[r2SCAN, harmonic] TaW₂B (space group No. 59): highest r2SCAN phonon frequency = 688 1/cm, r2SCAN frequency of the softest cell-doubling mode (imaginary shown as negative) = 24 1/cm, r2SCAN upper-to-lower edge frequency ratio of the lowest phonon band gap (1 if no gap) = 2.15